DFT results

At the HSE06 level, the Li–Sn complex (Li_{Zn}–Sn_{In}) in InGaZnO₄ (No. 10) (ordered alloy phase) shows a (2+/+) CTL above the VBM of 0.10 eV, a (2+/+) CTL below the CBM of 2.88 eV, a (+/0) CTL above the VBM of 0.19 eV and a donor ionization energy (+/0) of 2.79 eV.
At the r²SCAN level, the (101) surface of BaScCo4P4 (P4/mmm) (ending in P over P and Co) shows a WF of 4.33 eV.
At the HSE06 level, In₂Al₄P₅Sb (No. 156) shows a calculated E_gap of 1.00 eV.
According to r²SCAN+rVV10, C₄H₁₂Cl₂PdS₂ (No. 14) has a mh* along a of 13 m₀.
According to r²SCAN, K₂Zn₂Be₂Si₃O₁₁ (No. 74) has a vibrational free energy F_vib at T = 50 K of 86 meV atom⁻¹, a vibrational free energy F_vib at T = 100 K of 84 meV atom⁻¹, a vibrational free energy F_vib at T = 200 K of 76 meV atom⁻¹, a vibrational free energy F_vib at T = 298 K of 61 meV atom⁻¹, a vibrational free energy F_vib at T = 600 K of -16 meV atom⁻¹ and a vibrational free energy F_vib at T = 1000 K of -171 meV atom⁻¹.
At the r²SCAN level, Sr₂CaSn₆ (No. 12) shows a maximum ρλ over the transport axes of 65.9 ×10⁻¹⁶ Ω m².
According to r²SCAN, FeRh₆Al₅ (No. 65) has a number of 3d electrons per iron atom in filled states of 6.4, a centre of gravity of the occupied Fe 3d states with respect to the Fermi energy of -4.14 eV, a number of 4d electrons per rhodium atom in filled states of 8.5, a centre of gravity of the occupied Rh 4d states with respect to the Fermi energy of -3.42 eV, a number of 3p electrons per aluminum atom in filled states of 2.1 and a centre of gravity of the occupied Al 3p states with respect to the Fermi energy of -4.64 eV.
According to r²SCAN, Hf₂Nb₂Al₃ (No. 191) has a Hf-5d N(EF) per eV per Hf atom of 0.60, a Nb-4d N(EF) per eV per Nb atom of 0.62 and an Al-3p N(EF) per eV per Al atom of 0.11.